DFT results

Calculations on Pb3Hg2Se5 (R-3m) with MACE-MPA-0 (machine-learned potential) yield a lowest optical phonon at the zone centre (negative if imaginary) of -61.67 cm⁻¹.

With r²SCAN, we obtain for CdAl4N4Te (R3m) a lowest optical phonon at the zone centre (negative if imaginary) of 31.59 cm⁻¹.

Calculations on Rh4NiPtAl6 (I4/mmm, No. 139) with HSE yield a lowest optical phonon at the zone centre (negative if imaginary) of 85.27 cm⁻¹.

With PET-OMAD-S (machine-learned potential), we obtain for ordered Mg0.5Cd0.25Zn0.25Te (Pmm2, No. 25) a lowest optical phonon at the zone centre (negative if imaginary) of 33.38 cm⁻¹.

Calculations on Ba3Ti2O7 (Fmm2, No. 42) with r²SCAN yield a lowest optical phonon at the zone centre (negative if imaginary) of 79.03 cm⁻¹, a mean electronic relative permittivity of 4.876 and a long-wavelength refractive index (mean over directions) of 2.208.

Calculations on Ti4Fe (I4/m) with GGA-PBEsol yield a lowest optical phonon at the zone centre (negative if imaginary) of 94.20 cm⁻¹.

With PET-OMAD-S (machine-learned potential), we obtain for In5PAsSb3 (Imm2) a lowest optical phonon at the zone centre (negative if imaginary) of 34.22 cm⁻¹, a mean lattice thermal conductivity at 300 K of 6.418 W/(m K) and a mean lattice thermal conductivity at 300 K with a single isotope of each element of 6.432 W/(m K).

With PET-OMat-S (machine-learned potential), we obtain for ordered Ti3Mo0.5W0.5Co2 (I4/mmm, No. 139) a lowest optical phonon at the zone centre (negative if imaginary) of 94.17 cm⁻¹.

With r²SCAN, we obtain for ordered Ba0.5Sr0.5Te (P4/mmm, No. 123) (3 GPa) a lowest optical phonon at the zone centre (negative if imaginary) of 42.95 cm⁻¹, a mean lattice thermal conductivity at 300 K of 9.625 W/(m K), a lattice thermal conductivity across the c axis at 300 K of 10.06 W/(m K), a lattice thermal conductivity along the c axis at 300 K of 8.748 W/(m K) and a mean lattice thermal conductivity at 300 K with a single isotope of each element of 9.880 W/(m K).

Calculations on AuRhTe2 (R-3m, No. 166) with r²SCAN yield a lowest optical phonon at the zone centre (negative if imaginary) of 53.88 cm⁻¹.

With r²SCAN, we obtain for ZrNiCuAl (F-43m, No. 216) (under biaxial strain of -0.75% in the (001) plane) a lowest optical phonon at the zone centre (negative if imaginary) of 121.0 cm⁻¹.

Calculations on TaRuCo (P63/mmc, No. 194) with r²SCAN yield a lowest optical phonon at the zone centre (negative if imaginary) of 93.11 cm⁻¹.

Calculations on SrMg2Sn2 (I4/mmm, No. 139) (+2.4% strain applied along the [110] axis) with HSE yield a lowest optical phonon at the zone centre (negative if imaginary) of 31.49 cm⁻¹.

Calculations on Nb2FePtSn2 (I-42d, No. 122) (under biaxial strain of +3% in the (100) plane) with GGA-PBEsol yield a lowest optical phonon at the zone centre (negative if imaginary) of 86.82 cm⁻¹.

Calculations on CdCo3O4 (R-3m) with r²SCAN (remark: not the ground state; doubtful: the run may have ended in a false, metastable or unconverged electronic or spin state) yield a lowest optical phonon at the zone centre (negative if imaginary) of -405.4 cm⁻¹.

With HSE, we obtain for Cs2AuCl (P4/mmm, No. 123) a lowest optical phonon at the zone centre (negative if imaginary) of 34.31 cm⁻¹.

Calculations on Sn3SeS5 (R3, No. 146) (-2.25% strain applied along the [11-20] axis) with DFT-LDA yield a lowest optical phonon at the zone centre (negative if imaginary) of 70.39 cm⁻¹.

With GGA-PBEsol, we obtain for LiIrSe2 (R-3m) (+3% biaxial strain in the (11-20) plane, other dimensions held) a lowest optical phonon at the zone centre (negative if imaginary) of -65.02 cm⁻¹.

Calculations on Sb4Se3 (R-3m, No. 166) (1 GPa) with r²SCAN+D3(BJ) yield a lowest optical phonon at the zone centre (negative if imaginary) of 31.26 cm⁻¹.

With r²SCAN, we obtain for Ir2CuAgAl4 (C222) a lowest optical phonon at the zone centre (negative if imaginary) of 88.99 cm⁻¹.

Calculations on AuCu4In (P3m1, No. 156) with PET-OMAD-S (machine-learned potential) yield a lowest optical phonon at the zone centre (negative if imaginary) of 43.34 cm⁻¹.

Calculations on ordered Mg0.5Hg0.5Se (I-42d, No. 122) (+1% strain applied along the [001] axis) with r²SCAN yield a lowest optical phonon at the zone centre (negative if imaginary) of 27.93 cm⁻¹.

Calculations on Zr2SnPtSe8 (P3m1, No. 156) (under biaxial strain of +3% in the (0001) plane) with r²SCAN+D3(BJ) yield a lowest optical phonon at the zone centre (negative if imaginary) of 16.66 cm⁻¹.

With r²SCAN, we obtain for SrAlGaB2O7 (R3) (+3% biaxial strain in the (0001) plane, other dimensions held) a lowest optical phonon at the zone centre (negative if imaginary) of 58.30 cm⁻¹.

Calculations on NiCu2Zn (Fm-3m, No. 225) with PET-OMat-S (machine-learned potential) yield a lowest optical phonon at the zone centre (negative if imaginary) of 168.8 cm⁻¹.

Calculations on zinc-blende BeSe (F-43m) (+1.5% biaxial strain in the (001) plane) with r²SCAN yield a lowest optical phonon at the zone centre (negative if imaginary) of 479.8 cm⁻¹, a mean lattice thermal conductivity at 300 K of 92.42 W/(m K), a lattice thermal conductivity across the c axis at 300 K of 92.97 W/(m K), a lattice thermal conductivity along the c axis at 300 K of 91.31 W/(m K) and a mean lattice thermal conductivity at 300 K with a single isotope of each element of 207.4 W/(m K).

Calculations on ordered Sc0.5In0.5N (R-3m, No. 166) with PET-OMAD-S (machine-learned potential) yield a lowest optical phonon at the zone centre (negative if imaginary) of 145.9 cm⁻¹.

Calculations on KRhSe2 (R3m, No. 160) with GGA-PBEsol yield a lowest optical phonon at the zone centre (negative if imaginary) of 99.25 cm⁻¹.

With r²SCAN, we obtain for CoSb2 (I4/mcm, No. 140) a lowest optical phonon at the zone centre (negative if imaginary) of 62.92 cm⁻¹.

With PET-OMat-S+D3(BJ) (machine-learned potential), we obtain for HgBe7S5Se3 (P3m1) a lowest optical phonon at the zone centre (negative if imaginary) of 26.09 cm⁻¹.

Calculations on NaAgO2 (C2/c, No. 15) with r²SCAN+D3(BJ) yield a lowest optical phonon at the zone centre (negative if imaginary) of 112.5 cm⁻¹, a mean electronic relative permittivity of 4.800 and a long-wavelength refractive index (mean over directions) of 2.191.

Calculations on B4P3N (Imm2, No. 44) (under biaxial strain of +3% in the (010) plane) with rVV10 yield a lowest optical phonon at the zone centre (negative if imaginary) of 95.65 cm⁻¹.